Computed values

Mg3Ir4Sn (Pmmm) by r2SCAN meta-GGA => elastic shear modulus 95.1 GPa, E 241 GPa, Poisson ratio 0.27, ρ 13.1 g/cc, K 174 GPa, universal anisotropy index A^U 0.25
Y4Mg5Ni2 (P2/m) by r2SCAN meta-GGA => elastic tensor component C46 -4.6 GPa
Sr2(VO)3(SeO3)5 (Pnma) by BLYP => m_spin(V) 0.67 Bohr magnetons
Ca3In4Ge2 (P-62m) by r2SCAN meta-GGA => mean net atomic charge of Ca from Bader analysis 1.37 e, mean net atomic charge of In from Bader analysis -0.33 e, mean net atomic charge of Ge from Bader analysis -1.40 e
YTeH (P6_3/mmc) by optPBE-vdW (remark: without LO-TO splitting) => highest phonon wavenumber at q = 0 (without LO–TO splitting) 902 cm-1
ordered InP0.875As0.125 (Pmmm), Ru at the In position (site 1 of 4), sublattice concentration 1/16 by GGA-PBEsol => substitutional energy -0.01 eV
K3Nd2HoO6 (C2/m) by r2SCAN meta-GGA => density-of-states mass of conduction electrons 1.4 m_e, effective density of states in the conduction band at 300 K 4.1e+19 per cm³, energy offset of the second conduction band from the first 0.65 eV, hole effective mass 3.5 m_e, mdh* 6.5 m_e, hole effective density of states (Nv) at 300 K 4.1e+20 per cm³
Li2MgSiO4 (P21/c) by r2SCAN meta-GGA => density-of-states mass of conduction electrons 0.51 m_e, effective density of states in the conduction band at 300 K 9.2e+18 per cm³, energy offset of the second conduction band from the first 1.26 eV, hole effective mass 5.6 m_e, mdh* 9.3 m_e, hole effective density of states (Nv) at 300 K 7.2e+20 per cm³